| Crystal | Symmetry | Functional | Frequency of the highest polar LO mode [1/cm] |
|---|---|---|---|
| C6H12K2MnN8O16 | P-1 | r²SCAN+U+rVV10 and HSE06 | 3749 |
| Ca2GaNbO6 | C2/m | r2SCAN | 788 |
| Cr1 In1 O6 W1 | P-31c | r²SCAN+U and HSE06 | 769 |
| CrI2 (chromium(II) iodide) | C2/m | r²SCAN+U+rVV10 and HSE06 | 243 |
| Fe1 Ir1 La1 O6 | P312 | r²SCAN+U and HSE06 | 724 |
| Cl2 Fe2 O5 Sr3 | I4/mmm | r²SCAN+U and HSE06 | 793 |
| Li3AsO4 | Pmn21 | r2SCAN | 899 |
| Be1 Hg3 Te4 | I-42m | r²SCAN and r²SCAN+rVV10 | 428 |
| Ge1 O5 Sn1 Sr1 | C2/c | r2SCAN | 841 |
| Mg2GeO4 | Fd-3m | r2SCAN | 807 |
| pyrochlore Hg2Ni2OF6 | - | r²SCAN+U and HSE06 | 511 |
| CsTmCoS3 | Cmcm | r²SCAN+rVV10 and HSE06 | 353 |